Simulation summary

## RbNiFeF6 (space group P312)
r2SCAN+U results
300 K effective density of valence-band states NV: 2.8e+21 cm^-3
energy separation to the next valence band of the same spin: 0.00 eV
energy separation between the spin-up and spin-down valence-band maxima: 0.16 eV